Calculated properties

Cu2ZnSnSe4 in I-42m, Al on Sn's site, in the growth that favours it most by r2SCAN with HSE06 band edges => defect formation enthalpy with the Fermi energy at midgap 0.39 eV
ordered Ga$_{0.75}$Al$_{0.25}$Sb in No. 215, substitutional Mg impurity at the Al site, in the growth environment that most promotes this defect by r2SCAN+rVV10 with HSE06 band edges => defect formation enthalpy with the Fermi energy at midgap 0.32 eV